[r2SCAN] GaZn₃Rh₂Ca₂ in Cm, monoclinic: nearest neighbours (Rh–Ga) = 2.47 Å, nearest neighbours (Rh–Zn) = 2.51 Å, nearest neighbours (Ca–Rh) = 3.00 Å
[r2SCAN] half-Heusler BiCuMg in F4̄3m, cubic: nearest neighbours (Cu–Bi) = 2.75 Å, nearest neighbours (Mg–Cu) = 2.75 Å
[r2SCAN] ordered Sr₀.₅Ca₀.₅MgAg₂ in R3̄m, rhombohedral: nearest neighbours (Mg–Ag) = 2.79 Å, nearest neighbours (Ca–Ag) = 3.00 Å, nearest neighbours (Sr–Ag) = 3.24 Å
[r2SCAN] Ba₂O₂F₂ in P2₁/c, monoclinic: nearest neighbours (O–O) = 1.49 Å, nearest neighbours (Ba–F) = 2.60 Å
[r2SCAN+rVV10] PuCuBaSe₄ in P2₁/m, monoclinic: nearest neighbours (Cu–Se) = 2.36 Å, nearest neighbours (Pu–Se) = 2.86 Å, nearest neighbours (Ba–Se) = 3.18 Å
[r2SCAN+rVV10] C₅H₅CoN₇O₂ in P2₁/c, monoclinic: nearest neighbours (O–H) = 0.97 Å, nearest neighbours (C–H) = 1.08 Å, nearest neighbours (N–N) = 1.16 Å, nearest neighbours (O–N) = 1.32 Å, nearest neighbours (C–N) = 1.33 Å, nearest neighbours (Co–O) = 2.06 Å
[r2SCAN] CuIrCo₂Sc₄ in R3̄m, rhombohedral: nearest neighbours (Sc–Ir) = 2.74 Å, nearest neighbours (Sc–Co) = 2.75 Å, nearest neighbours (Sc–Cu) = 2.78 Å
[r2SCAN] Ta₂GdK₂RbO₈ in P3̄m1, trigonal: nearest neighbours (Ta–O) = 1.80 Å, nearest neighbours (Gd–O) = 2.29 Å, nearest neighbours (K–O) = 2.50 Å, nearest neighbours (Rb–O) = 3.09 Å
[r2SCAN] SnPbAg₂F₈ in P2/m, monoclinic: nearest neighbours (Sn–F) = 1.97 Å, nearest neighbours (Ag–F) = 2.38 Å, nearest neighbours (Pb–F) = 2.46 Å
[r2SCAN] Pt₂Pd₄La₂B in I4/mmm, tetragonal: nearest neighbours (Pt–B) = 2.10 Å, nearest neighbours (Pd–B) = 2.25 Å, nearest neighbours (La–Pd) = 3.03 Å
[r2SCAN] Ag₂P₃ in C2/m, monoclinic: nearest neighbours (P–P) = 2.18 Å, nearest neighbours (Ag–P) = 2.39 Å
[r2SCAN] CuYLa₂ in P4mm, tetragonal: nearest neighbours (Y–Cu) = 2.99 Å, nearest neighbours (La–Cu) = 3.22 Å, nearest neighbours (La–La) = 3.63 Å
[r2SCAN] PdCo₂ in Pnma, orthorhombic: nearest neighbours (Co–Co) = 2.49 Å, nearest neighbours (Co–Pd) = 2.57 Å
[r2SCAN+U] Li₂MgCr₃S₆O₂₄ in P1, triclinic: nearest neighbours (S–O) = 1.44 Å, nearest neighbours (Li–O) = 1.90 Å, nearest neighbours (Cr–O) = 1.95 Å, nearest neighbours (Mg–O) = 1.99 Å
[r2SCAN+rVV10] TiCoSe₄ in P2/m, monoclinic: nearest neighbours (Co–Se) = 2.40 Å, nearest neighbours (Ti–Se) = 2.50 Å
[r2SCAN+rVV10] K3Ca2PaSe6 in C2/m: nearest neighbours (Pa–Se) = 2.79 Å, nearest neighbours (Ca–Se) = 2.96 Å, nearest neighbours (K–Se) = 3.24 Å
[r2SCAN] ZnRh₂Ni₅ in Fmmm, orthorhombic: nearest neighbours (Ni–Rh) = 2.49 Å, nearest neighbours (Ni–Ni) = 2.50 Å, nearest neighbours (Ni–Zn) = 2.54 Å
[r2SCAN] Al₂Cu₃La in Cmmm, orthorhombic: nearest neighbours (Cu–Cu) = 2.55 Å, nearest neighbours (Cu–Al) = 2.61 Å, nearest neighbours (La–Cu) = 3.04 Å
[r2SCAN] Mg2FeGe2 in C2/m: nearest neighbours (Fe–Ge) = 2.36 Å, nearest neighbours (Mg–Ge) = 2.76 Å
[r2SCAN] Au₂Mg in C2/m, monoclinic: nearest neighbours (Mg–Au) = 2.79 Å, nearest neighbours (Au–Au) = 2.84 Å
[r2SCAN] HfCuKSeS₂ in Cmcm, orthorhombic: nearest neighbours (Cu–S) = 2.27 Å, nearest neighbours (Cu–Se) = 2.43 Å, nearest neighbours (Hf–S) = 2.57 Å, nearest neighbours (K–Se) = 3.26 Å
[r2SCAN] CuCoZr₄As₂ in Pm, monoclinic: nearest neighbours (Cu–As) = 2.43 Å, nearest neighbours (Co–As) = 2.47 Å, nearest neighbours (Zr–Co) = 2.65 Å, nearest neighbours (Zr–As) = 2.75 Å
[r2SCAN+U] ZrCrF₆ in I4/mmm, tetragonal: nearest neighbours (Zr–F) = 1.99 Å, nearest neighbours (Cr–F) = 2.00 Å
[r2SCAN] MnGe₂Te₂F₂ in P4̄m2, tetragonal: nearest neighbours (Ge–F) = 2.39 Å, nearest neighbours (Mn–Te) = 2.71 Å
[r2SCAN] TaMoC in P4/nmm: nearest neighbours (Mo–C) = 2.12 Å, nearest neighbours (Ta–C) = 2.16 Å
[r2SCAN+rVV10] dialuminum triselenide (Al₂Se₃) in I4₁md, tetragonal: nearest neighbours (Al–Se) = 2.34 Å
[r2SCAN] Cu₂Sr₄O₇ in P2₁/c, monoclinic: nearest neighbours (Cu–O) = 1.79 Å, nearest neighbours (Sr–O) = 2.47 Å
[r2SCAN] IrNiLaGe₂ in I4̄m2, tetragonal: nearest neighbours (Ir–Ge) = 2.44 Å, nearest neighbours (Ni–Ge) = 2.44 Å, nearest neighbours (La–Ge) = 3.24 Å
[r2SCAN] Gd3NCl6 in P-1: nearest neighbours (Gd–N) = 2.23 Å, nearest neighbours (Gd–Cl) = 2.67 Å
[r2SCAN] TaMg₂Li₃O₆ in C2/m, monoclinic: nearest neighbours (Ta–O) = 1.99 Å, nearest neighbours (Mg–O) = 2.08 Å, nearest neighbours (Li–O) = 2.14 Å
[r2SCAN] Ag2SeS3 in Cc: nearest neighbours (Se–S) = 2.18 Å, nearest neighbours (Ag–S) = 2.51 Å
[r2SCAN] GdCm(PO₄)₂ in I4̄m2, tetragonal: nearest neighbours (P–O) = 1.54 Å, nearest neighbours (Gd–O) = 2.37 Å, nearest neighbours (Cm–O) = 2.38 Å